r²SCAN predicts that BaCa2Ga (Cmcm) has a Drude plasma frequency of 0.85 eV, a r.m.s. Fermi speed of 2.75 ×10⁵ m/s, a product of electrical resistivity ρ and carrier mean free path λ of 220 ×10⁻¹⁶ Ω m², a minimum unscreened plasma frequency of 0.81 eV, an ωp,max of 0.87 eV and a ρ × λ (best axis) of 198 ×10⁻¹⁶ Ω m².
r²SCAN predicts that orthorhombic Ga₂Mo₃Ti₃ (No. 25) has a D(EF) of 1.17 per eV per atom.